At the PET-OMat-S (machine-learned potential) level, Cs2HAuCl6 in I4/mmm shows a volume of the unit cell (20 atoms) of 628.3 Å³ and a volume per atom of 31.41 Å³.

According to LAK, MgY3O in Pm-3m has a volume of the unit cell of 116.8 Å³ and a number of atoms in the cell of 5.

At the r2SCAN+U+rVV10 level, MnGe2Te4 in R-3m shows a volume of the unit cell (hexagonal axes) of 572.9 Å³ and a number of formula units Z of 3.

According to r2SCAN+U, CaCoO3 in P21/c has a volume of the unit cell of 214.2 Å³, a number of atoms in the cell of 20 and a volume per atom of 10.71 Å³.